First-principles data

C10H10F6N2PPd (P-1, #2) by r²SCAN+rVV10 -> hole mass (along b) 1.7 m_e
C10H10Br4I2N2O2U (P-1, #2) by r²SCAN+rVV10 -> hole mass (at 8° from c) 6.1 m_e, hole mass (at 15° from the normal to the bc plane) 20 m_e, hole mass (at 7° from the normal to the ac plane) 23 m_e
CsSrNbO4 (P21/m) by DFT-r2SCAN -> hole mass (along b) 1.6 m_e
NiPb2Rb3F9 (P-3m1, #164) by r²SCAN+U -> hole mass (in the ab plane) 0.91 m_e, hole mass (along c) 0.83 m_e
KSbO5H4 (P-1, #2) by DFT-r2SCAN -> hole mass (at 2° from a) 2.1 m_e, hole mass (at 20° from [111]) 23 m_e
Y2UPu3N6 (C2/m) by DFT-r2SCAN -> hole mass (along b) 7.5 m_e, hole mass (along a) 8.0 m_e
AsSe2 (C2/m, #12) by r²SCAN+rVV10 -> hole mass (along b) 0.22 m_e, hole mass (at 10° from the normal to the bc plane) 0.56 m_e, hole mass (at 10° from c) 2.7 m_e
NpSc2YO8 (Cmmm, #65) by DFT-r2SCAN -> hole mass (along b) 0.51 m_e, hole mass (along c) 3.6 m_e, hole mass (along a) 25 m_e
C12H12CoN10O2 (Aea2, #41) by r²SCAN+rVV10 -> hole mass (along b) 15 m_e, hole mass (along a) 26 m_e
CH4N8O4 (Pc) by r²SCAN+rVV10 -> hole mass (at 8° from a) 7.0 m_e, hole mass (at 8° from the normal to the ab plane) 21 m_e
V2Ba3Li2O7Cl4 (C2/m, #12) by DFT-r2SCAN -> hole mass (along b) 15 m_e
SrBa8Sb6 (R-3, #148) by r²SCAN+rVV10 -> hole mass (in the ab plane) 0.96 m_e, hole mass (along c) 0.17 m_e
C8H4O6U (C2/c, #15) by r²SCAN+rVV10 -> hole mass (along b) 1.0 m_e, hole mass (along a) 2.0 m_e, hole mass (normal to the ab plane) 26 m_e
ErLiSe2 (R-3m, #166) by DFT-r2SCAN -> hole mass (in the ab plane) 1.7 m_e, hole mass (along c) 0.37 m_e
C4H18Cl4MnN8O4 (P2_1/c, #14) by r²SCAN+rVV10 -> hole mass (along a) 10 m_e
C12H13CuN3O6 (P-1) by r²SCAN+rVV10 -> hole mass (at 4° from a) 5.3 m_e, hole mass (at 12° from the normal to the ac plane) 28 m_e